First-principles data

Ba2ZrS4 (space group I4/mmm), K on Ba's site, in the growth that favours it most by r²SCAN+rVV10 with HSE06 band edges (remark: The perfect crystal gains by a distortion that a defect or a carrier set off in another calculation, so it is probably unstable at 0 K, and these numbers are for the undistorted form) -> E_form at the VBM (q = -1) 1.31 eV
monoclinic YSc2In3Se6 (space group C2/m, no. 12) by r²SCAN with spin–orbit coupling (remark: The undoped crystal's own electrons and holes change the coefficient by 10 μV/K or more up to 10¹⁸ per cm³ at 600 K and up to 10¹⁹ at 900 K, and the second set's often at heavier doping and lower temperature too. Those values hang on the gap, and on giving electrons and holes the same relaxation time. r2SCAN usually makes a gap too narrow) -> S (undoped, τ ∝ 1/DOS, 300 K) 748 μV K⁻¹, S (undoped, τ ∝ 1/DOS, 600 K) 369 μV K⁻¹, S (undoped, τ ∝ 1/DOS, 900 K) 245 μV K⁻¹